r²SCAN+U gives orthorhombic Cs3TiF6 (space group Immm, No. 71) an energy above the ground-state hull of 0.0 meV per atom and a ρ of 4.27 g/cm^3.
r²SCAN+U predicts that tetragonal Li2BaCoO4 (space group I-42m, No. 121) has an energy above the ground-state hull of 71 meV per atom and a ρ of 4.39 g/cm^3.
r2SCAN predicts that CsDy2Cu3S5 (space group Cmcm) (remark: 4f levels left out) has an energy above the ground-state hull of 0.0 meV per atom and a ρ of 5.77 g/cm^3.
r²SCAN+rVV10 gives tetragonal KAlPo2 (space group I4/mcm, No. 140) an energy above the ground-state hull of 0.0 meV per atom, a cohesive energy of 3.11 eV atom⁻¹, a ρ of 5.90 g/cm^3 and a SOC-corrected formation energy of -0.618 eV atom⁻¹.
r2SCAN predicts that cubic Zn4P6ON12 (space group I-43m, No. 217) has an energy above the ground-state hull of 0.0 meV per atom, a cohesive energy of 4.45 eV atom⁻¹ and a ρ of 4.06 g/cm^3.
r2SCAN predicts that tetragonal Ba2CuSi2O7 (space group P-421m, No. 113) has an energy above the ground-state hull of 25 meV per atom, a cohesive energy of 5.90 eV atom⁻¹ and a ρ of 4.59 g/cm^3.
r²SCAN+rVV10 gives triclinic C2H18N18 (space group P-1, No. 2) an energy above the ground-state hull of 263 meV per atom, a cohesive energy of 3.77 eV atom⁻¹ and a ρ of 1.55 g/cm^3.
r2SCAN gives monoclinic Cs2Mo7O22 (space group C2/c, No. 15) an energy above the ground-state hull of 4 meV per atom, a cohesive energy of 5.47 eV atom⁻¹ and a ρ of 4.37 g/cm^3.
r2SCAN gives rhombohedral RbScO2 (space group R-3m, No. 166) an energy above the ground-state hull of 0.0 meV per atom, a cohesive energy of 5.55 eV atom⁻¹ and a ρ of 4.60 g/cm^3.
r2SCAN predicts that trigonal BaPaUO6 (space group P-31c, No. 163) has an energy above the ground-state hull of 69 meV per atom, a cohesive energy of 7.04 eV atom⁻¹, a ρ of 7.03 g/cm^3 and a SOC-corrected formation energy of -3.633 eV atom⁻¹.
r2SCAN gives rhombohedral Rb2PbPuO6 (space group R-3m, No. 166) an energy above the ground-state hull of 34 meV per atom, a cohesive energy of 4.45 eV atom⁻¹, a ρ of 7.35 g/cm^3 and a SOC-corrected formation energy of -2.018 eV atom⁻¹.
r²SCAN+U predicts that triclinic Cs2CaPu3O12 (space group P-1, No. 2) has an energy above the ground-state hull of 38 meV per atom and a ρ of 6.04 g/cm^3.
r²SCAN+rVV10 gives monoclinic KCdSbSe3 (space group P21/m, No. 11) an energy above the ground-state hull of 36 meV per atom, a cohesive energy of 2.94 eV atom⁻¹, a ρ of 4.66 g/cm^3 and a SOC-corrected formation energy of -0.743 eV atom⁻¹.
r2SCAN gives tetragonal AlVO4 (space group I-4, No. 82) an energy above the ground-state hull of 40 meV per atom, a cohesive energy of 6.09 eV atom⁻¹ and a ρ of 1.93 g/cm^3.
r²SCAN+rVV10 predicts that Tl3Pb2NpTe6 (space group C2/m) has an energy above the ground-state hull of 55 meV per atom, a cohesive energy of 3.32 eV atom⁻¹, a ρ of 8.11 g/cm^3 and a SOC-corrected formation energy of -0.496 eV atom⁻¹.
r2SCAN predicts that tetragonal LaCeCu2O2Se2 (space group P4mm, No. 99) has an energy above the ground-state hull of 23 meV per atom, a cohesive energy of 5.50 eV atom⁻¹ and a ρ of 6.90 g/cm^3.
r²SCAN+U predicts that tetragonal Ba3Cu2HgO6 (space group P4/mmm, No. 123) has an energy above the ground-state hull of 20 meV per atom, a ρ of 6.71 g/cm^3 and a SOC-corrected formation energy of -1.884 eV atom⁻¹.
r2SCAN predicts that orthorhombic RaSrCu3AmO7 (space group Pmm2, No. 25) (remark: One compound that might be among its lowest competing phases, Ra8Sr2Cu15Am5O35 (structure by analogy, space group Pmm2, with 65 atoms in its primitive cell), went uncalculated, so the energy above the hull may be too low) has an energy above the ground-state hull of 65 meV per atom.
r2SCAN predicts that monoclinic SrB2O4 (space group Cc, No. 9) has an energy above the ground-state hull of 49 meV per atom, a cohesive energy of 6.52 eV atom⁻¹ and a ρ of 3.72 g/cm^3.
r²SCAN+rVV10 predicts that C10H8CoN6O4S2 (space group P-1) has an energy above the ground-state hull of 480 meV per atom, a cohesive energy of 4.76 eV atom⁻¹ and a ρ of 1.97 g/cm^3.
r²SCAN+U predicts that monoclinic KFeAlF6 (space group C2/c, No. 15) has an energy above the ground-state hull of 16 meV per atom and a ρ of 2.93 g/cm^3.
r²SCAN+rVV10 predicts that C26H31N3O6 (space group P1) has an energy above the ground-state hull of 176 meV per atom, a cohesive energy of 4.84 eV atom⁻¹ and a ρ of 1.35 g/cm^3.
r²SCAN+U predicts that monoclinic K3UI2Cl6 (space group C2/m, No. 12) has an energy above the ground-state hull of 88 meV per atom and a ρ of 3.04 g/cm^3.
r2SCAN predicts that rhombohedral Sc7BCl12 (space group R3, No. 146) has an energy above the ground-state hull of 0.0 meV per atom, a cohesive energy of 4.64 eV atom⁻¹ and a ρ of 2.83 g/cm^3.